B2 MgAg (Pm-3m) was studied in PBEsol, where its elastic Debye temperature θD equals 283.9 K.
Within r2SCAN, WVC2 (P-6m2, hexagonal) is found to have an elastic Debye temperature θD of 660.9 K.
Within PBEsol, MoHfC2 (P-3m1) is found to have an elastic Debye temperature θD of 559.4 K.
NbRh (P4/mmm, tetragonal) was studied in LDA, where its elastic Debye temperature θD equals 397.8 K.
Within PBEsol, Na3LiCl4 (Pm-3m, cubic) is found to have an elastic Debye temperature θD of 332.1 K.
As measured, ZnTe (cubic, F-43m) at ambient pressure has a Debye temperature of 225 K (single crystal). Within PBEsol, hexagonal ZnTe (P63mc, hexagonal) (at 1.5 GPa) is found to have an elastic Debye temperature θD of 222.6 K.
CuAu-ordered GaAlN2 (-1% biaxial strain in the (001) plane) was studied in PBEsol, where its elastic Debye temperature θD equals 721.8 K.
Within PBEsol, Ga3PSb2 (Imm2, orthorhombic) is found to have an elastic Debye temperature θD of 296.5 K.